compound, space group, system, theory, remark, result
Ni4CuAg2, Cmcm, -, PBEsol+DMFT, -, electronic heat capacity coefficient γ 84.28 mJ/(mol K²)
Heusler AlNbCo2, "Fm-3m, #225", -, "r²SCAN, harmonic, at constant volume", -, harmonic heat capacity at 298 K by r2SCAN 89.6 J/(mol K)
cubic Re6Ba4O19, "I23, #197", -, "r²SCAN, quasi-harmonic to first order, at constant pressure, with the electrons' part, if any", -, heat capacity at constant pressure at 300 K by r2SCAN 568 J/(mol K)
monoclinic VHf2S4Se2, "C2/m, #12", "two-dimensional crystal, thickness 1 layer", PBEsol+DMFT, -, electronic heat capacity coefficient γ 40.707 mJ/(mol K²)
monoclinic Mn2Tl3SbSe6, "C2/m, #12", -, r²SCAN+rVV10, -, energy above hull 7 meV/atom; cohesive energy 3.32 eV/atom; states at Fermi level 0.34 per eV per atom; unenhanced Sommerfeld coefficient 9.5 mJ/(mol K²); density 7.38 g/cm³; formation energy with spin-orbit coupling -0.541 eV/atom
a-Si0.67C0.33 (2.376 g/cm3), -, -, r²SCAN+rVV10, a learned potential made the glass, vibrational entropy at 300 K 1.74 k_B per atom; zero-point energy 82.4 meV/atom
Ba8Rh2Ir, C2/m, -, r²SCAN+rVV10, -, energy above hull 54 meV/atom; cohesive energy 3.52 eV/atom; states at Fermi level 0.68 per eV per atom; unenhanced Sommerfeld coefficient 17.5 mJ/(mol K²); density 5.16 g/cm³; formation energy with spin-orbit coupling -0.136 eV/atom
monoclinic CoBa2Si2O7, "C2/c, #15", -, r²SCAN+U, -, vibrational entropy (50 K) 24 J/(mol K); vibrational entropy (100 K) 77 J/(mol K); vibrational entropy (200 K) 175 J/(mol K); vibrational entropy (298 K) 253 J/(mol K); vibrational entropy (600 K) 425 J/(mol K); vibrational entropy (1000 K) 566 J/(mol K)
monoclinic Ni8Fe2As, "C2/m, #12", -, r2SCAN, -, energy above hull 82 meV/atom; cohesive energy 4.57 eV/atom; states at Fermi level 0.74 per eV per atom; unenhanced Sommerfeld coefficient 19.2 mJ/(mol K²); density 8.94 g/cm³
tetragonal GaPd2Li, "I4/mmm, #139", -, "r²SCAN, harmonic, at constant volume", -, harmonic heat capacity at 298 K by r2SCAN 90.4 J/(mol K)
W0.51Y0.2Al0.17Ta0.12 metallic glass, -, -, r2SCAN, a learned potential made the glass; some cells are partly ordered, vibrational entropy at 300 K 4.47 k_B per atom; zero-point energy 28.3 meV/atom
cubic CuPdRhZr, "F-43m, #216", -, r2SCAN, -, energy above hull 94 meV/atom; cohesive energy 5.35 eV/atom; states at Fermi level 0.44 per eV per atom; unenhanced Sommerfeld coefficient 4.12 mJ/(mol K²); density 9.85 g/cm³
KCu6Cl12, R-3, -, r²SCAN+rVV10, -, energy above hull 18 meV/atom; cohesive energy 3.12 eV/atom; states at Fermi level 0.51 per eV per atom; unenhanced Sommerfeld coefficient 22.8 mJ/(mol K²); density 3.32 g/cm³
monoclinic SnPtBa2, "P2_1/m, #11", -, r2SCAN, -, energy above hull 54 meV/atom; cohesive energy 4.07 eV/atom; states at Fermi level 0.10 per eV per atom; unenhanced Sommerfeld coefficient 0.88 mJ/(mol K²); density 6.89 g/cm³; formation energy with spin-orbit coupling -0.793 eV/atom
orthorhombic SnGaCsTe3, "Cmcm, #63", -, r²SCAN+rVV10, -, energy above hull 30 meV/atom; cohesive energy 3.13 eV/atom; states at Fermi level 0.06 per eV per atom; unenhanced Sommerfeld coefficient 0.78 mJ/(mol K²); density 5.31 g/cm³; formation energy with spin-orbit coupling -0.653 eV/atom
tetragonal Sn3Ga4MgSr2, "P-4m2, #115", -, r2SCAN, -, energy above hull 118 meV/atom; cohesive energy 2.99 eV/atom; states at Fermi level 0.31 per eV per atom; unenhanced Sommerfeld coefficient 7.3 mJ/(mol K²); density 5.40 g/cm³; formation energy with spin-orbit coupling -0.342 eV/atom